crystal; symmetry; system; theory; remark; result; experimental value
Sc3Pt2Si3; Cmcm, orthorhombic; -; r2SCAN; -; mean interband ε2 from 800 to 2500 nm 32; -
ordered Mg0.125Cd0.875Te; F-43m, cubic; neutral tellurium monovacancy, site 16e at 0.62 0.62 0.62, Te-rich; r2SCAN+rVV10; -; formation energy 2.86 eV; -
YAsTe; Pnma, orthorhombic; -; r2SCAN+rVV10; -; "shear modulus 48 GPa; Young's modulus 118 GPa"; -
Sc5IrCu4; P4/mmm, tetragonal; -; r2SCAN; -; "interband ε2 (0.5 eV) 74; interband ε2 (0.75 eV) 28; interband ε2 (1 eV) 18; interband ε2 (1.25 eV) 11; interband ε2 (1.5 eV) 11; interband ε2 (2 eV) 7.8"; -
YCuAu2; I4/mmm, tetragonal; on the lattice of YPtAu2; r2SCAN; -; "mean distance to the nearest neighbour 2.903 Å; mean distance from the Cu site to its 12 nearest neighbours 2.986 Å"; -
InNpI6; C2; -; HSE06; -; calculated band gap 1.99 eV; -
Fe3O2(BO3) ludwigite; Pbam, orthorhombic; -; r2SCAN+U; -; hole mass (along c) 15 m_e; -
CsAuPaTe3; Cmcm; -; r2SCAN+rVV10; -; "field gradient Vzz (Cs) 3.72 ×10²¹ V/m²; field gradient's asymmetry (Cs) 0.46; quadrupole coupling size (Cs) 0.309 MHz; highest NQR line (Cs) 0.065 MHz"; -
TeS7; P21, monoclinic; carriers: holes; HSE06 with spin-orbit coupling where it matters, averaged at 300 K, over all directions; -; mean hole mass in HSE06 1.47 mₑ; -
bytízite (Cu3SbSe3); -; cobalt replacing copper, site 4c at 0.21 0.25 0.05; r2SCAN with HSE06 band edges; -; emission width at 300 K (hole capture at charge -1) 0.27 eV; -
Cu2NbV3(PO4)6; P1; -; HSE06; -; calculated band gap 0.29 eV; -
Ag2S3; Fdd2, orthorhombic; -; r2SCAN + SOC; The undoped crystal's own electrons and holes change the coefficient by 10 μV/K or more up to 10¹⁸ per cm³ at 900 K, and the second set's often at heavier doping and lower temperature too. Those values hang on the gap, and on giving electrons and holes the same relaxation time. r2SCAN usually makes a gap too narrow. HSE06 gives these bands a gap of 1.71 eV; "undoped Seebeck coefficient (600 K) 127 μV/K; undoped Seebeck coefficient (900 K) 143 μV/K"; -
KNaGeO3; Pna21, orthorhombic; -; r2SCAN; -; "shear modulus 27 GPa; Young's modulus 68 GPa"; -
Cs2Np3O8(SeO3)2; P-1, triclinic; -; r2SCAN+U; -; formation energy -2.33 eV per atom; -
Co2FeGa; P4/mmm, tetragonal; -; r2SCAN; -; "plasma frequency 3.98 eV; rms Fermi velocity 5.26 ×10⁵ m/s; resistivity times mean free path 16.9 ×10⁻¹⁶ Ω m²; lowest plasma frequency 0.89 eV; highest plasma frequency 4.83 eV; resistivity times mean free path along best axis 11.4 ×10⁻¹⁶ Ω m²"; -
Rh2AsO6; Pnnm; -; r2SCAN; -; states at the Fermi level 0.41 per eV per atom; -
RuZn13; C2/m, monoclinic; -; r2SCAN; -; "electrons per atom (filled shells, Ru 4d) 8.2; band centre from the Fermi level (filled shells, Ru 4d) -2.44 eV; electrons per atom (filled shells, Zn 3d) 10; band centre from the Fermi level (filled shells, Zn 3d) -7.81 eV"; -
AgAsSe2; R-3m; -; RPBE; -; formation energy 0.01 eV per atom; AgAsSe2 (phase not stated): formation enthalpy -54.4 kJ/mol, or -0.141 eV/atom (298 K, EMF)
NiCr2TiO6; R3; -; r2SCAN+U; -; "electron mass (in the ab plane) 6.5 m_e; electron mass (along c) 5.7 m_e"; -
Rb2MoCl4Br2; I4/mmm; -; PBEsol; -; "elastic constant C13 10.71 GPa; elastic constant C33 17.88 GPa; elastic constant C44 9.00 GPa; largest spin moment on one atom 1.426 μB; Poisson's ratio (Hill average) 0.295; longitudinal speed of sound in a polycrystal 2.454 km/s"; -
CuMnTe4O10; P42/nbc, tetragonal; at 300 K; r2SCAN+U; -; "frequency below which heat is carried in 100 nm grains (50%) 44 cm-1; frequency below which heat is carried in 100 nm grains (90%) 244 cm-1"; -
Sr2Co2GeSi; P4mm, tetragonal; on the lattice of Sr2Rh2GeSi; PBEsol; -; "reflectance at 589 nm 35.05 %; refractive index at 589 nm 2.243; extinction coefficient at 589 nm 1.816; refractive index at 193 nm 1.821; extinction coefficient at 193 nm 1.470"; -
TaWS4; P-6m2, hexagonal; -; r2SCAN+SOC; -; density of states within about 0.2 eV of the Fermi level 0.359 states/eV per atom; -
Mo0.125W0.875O3; P21/c, monoclinic; statistically disordered mixed crystal; HSE06; -; calculated band gap 2.88 eV; -